DFT results

r2SCAN+rVV10 shifted to the HSE06 gap predicts that C12H9ClMnN8 (P-1) has a refractive index at 589 nm (at 42° from a) of 1.69, a refractive index at 589 nm (at 46° from b) of 2.09 and a refractive index at 589 nm (at 49° from b) of 2.28.
r2SCAN+rVV10 shifted to the HSE06 gap predicts that Mo1 O8 V2 (#35) has a refractive index at 589 nm (along a) of 2.57, a refractive index at 589 nm (along b) of 2.66 and a refractive index at 589 nm (along c) of 2.39.